Computed values

Crystal; Symmetry; System; Functional; Work of adhesion W_ad on Cu(001) (r2SCAN) [J m⁻²]; Wetting ratio with the copper (001) surface calculated using the r²SCAN meta-GGA; Interface energy γ_int with the (001) face of copper from r²SCAN [J m⁻²]
Ti3VC4; R-3m, #166; partner: Cu(001); r²SCAN; 1.86; 0.532; 1.47